Simulation summary

compound; space group; method; unit cell volume [Å³]; number of formula units Z
Ti4Fe intermetallic; I4/m; r²SCAN; 153.4; 2